First-principles data

## ScSbO3 (#160)
r2SCAN results
remark: signs depend on the cell's orientation
SHG coefficient d33: 5.85 pm/V
SHG coefficient d31: 3.53 pm/V
SHG coefficient d22: 3.16 pm/V

## NaPr(SeO4)2 (#2), at 300 K
r2SCAN results
κL ∥ a (within one 100 nm grain): 1.2 W/(m K)
κL along b in a single 100 nm grain: 1.0 W/(m K)
c-axis κph within one 100 nm crystallite: 1.0 W/(m K)

## HfAu (#129)
HSE06 results
lattice parameter a: 3.488 angstrom
lattice parameter c: 6.376 angstrom
experiment: a = 3.46 Å (TiCu type (B11))

## C12H9BNF5 (#1)
r2SCAN+rVV10 results
shear modulus: 3 GPa
Young's modulus (Y): 9 GPa

## Zn3Ta2O8 (#15), hole-type charge carriers
HSE06 + spin-orbit coupling results
(S²σ/τ)_max at T = 300 K: 15 ×10¹⁰ W/(m K² s)
(S²σ/τ)_max at T = 600 K: 20 ×10¹⁰ W/(m K² s)

## Hf4NbMoC5N (#1)
PET-MAD-S 1.6 (machine-learned potential) results
formation energy from the elements: -0.87 eV atom⁻¹

## diamond cubic Si (Fd-3m), interstitial Cu
HSE06 results
(+1/0) charge transition level above the VBM: 1.03 eV
(+1/0) charge transition level below the CBM: 0.11 eV
experiment: Si (Fd-3m): defect level below the conduction band 0.15 eV (for Cu, donor, interstitial Cu)

## CaZr4Rh5 (#123)
r2SCAN results
calculated band gap: 0.00 eV

## V2MnNi (#225)
r2SCAN results
bulk modulus B: 125 GPa

## Fe6Ga2B (P-62m), (10-10) surface
r2SCAN results
r2SCAN-calculated fluorine adsorption energy ΔE_F: -1.12 eV

## Ba2Bi2O5 (P4/mmm), electrons
HSE06 + spin-orbit coupling results
Seebeck coefficient S at T = 300 K and doping concentration 1e+18 cm⁻³: -24 μV/K
Seebeck coefficient S at T = 300 K and doping concentration 1e+19 cm⁻³: -27 μV/K
Seebeck coefficient S at T = 300 K and doping concentration 1e+20 cm⁻³: -44 μV/K
Seebeck coefficient S at T = 300 K and doping concentration 1e+21 cm⁻³: -20 μV/K

## Rb2KCdF6 (#14)
r2SCAN results
EFG tensor eigenvalue Vzz for Rb: -2.14 ×10²¹ V/m²
EFG asymmetry parameter η at the Rb site: 0.45
magnitude of the Rb quadrupole coupling constant: 6.92 MHz
Rb NQR frequency ν_NQR (highest line): 3.58 MHz
EFG tensor eigenvalue Vzz for K: -0.21 ×10²¹ V/m²
EFG asymmetry parameter η at the K site: 0.63

## Hg2(AsO4)F (#15), V_As center, in equilibrium with the phases into which the crystal would decompose
r2SCAN with HSE06 band edges results
remark: further charges may be stable
formation energy E_f of the defect with charge +3 for a Fermi level at the top of the valence band: 1.30 eV
formation energy E_f of the defect with charge +2 for a Fermi level at the top of the valence band: 1.59 eV
formation energy E_f of the defect with charge +1 for a Fermi level at the top of the valence band: 3.14 eV
formation energy E_f of the defect with charge 0 for a Fermi level at the top of the valence band: 4.68 eV
formation energy E_f of the defect with charge -1 for a Fermi level at the top of the valence band: 6.50 eV
formation energy E_f of the defect with charge -2 for a Fermi level at the top of the valence band: 8.68 eV

## Rb2Ag2ThSe4 (#12)
r2SCAN+rVV10 results
conduction-band density-of-states effective mass: 0.79 m0
effective density of states for electrons at T = 300 K: 1.7e+19 cm^-3
energy separation between the two lowest conduction bands: 0.36 eV
mh: 0.93 m0
hole DOS effective mass: 2.0 m0
valence-band effective DOS at 300 K: 7.2e+19 cm^-3

## Pb2Ge3 (#74)
HSE06 results
remark: doubtful: it includes the strain energy of another functional's geometry
formation energy from the elements: 0.24 eV atom⁻¹

## ZrNbMn (I4mm)
r2SCAN results
magnetic moment on the niobium atom: -0.63 μB
magnetic moment on the manganese atom: 3.28 μB